First-principles data

DFT (r2SCAN) run on SrCa2Ag4 (space group Immm) finished: colour parameter L* = 87, CIELAB a* = -2, CIELAB yellow-blue coordinate b* = 2, C* (CIELAB color) = 3
r2SCAN+rVV10 run on monoclinic Ba2HOAt (space group C2/m, No. 12), at T = 300 K finished: κ-weighted median phonon group velocity for transport along the most conductive direction = 1.1 km/s, κ-weighted median phonon lifetime for transport along the most conductive direction = 6.9 ps
MACE-MPA-0 (machine-learned potential) run on tetragonal Mg2SnSiN4 (space group I-4, No. 82), ε = +2% along [001], all other strain components zero finished: total energy per atom referenced to zero strain = 3.047 meV per atom, uniaxial stress (tension positive) = 3.809 GPa
DFT (PBEsol) run on Ni3Sn-type UPt3 finished: crystal density = 19.80 g/cm3, E_hull (compound itself excluded from the hull) = -77 meV per atom, total density of states (TDOS) at EF = 1.54 per eV per atom [observed: density 19.43 g/cm³ (DO19 type, X-ray density, X-ray diffraction)]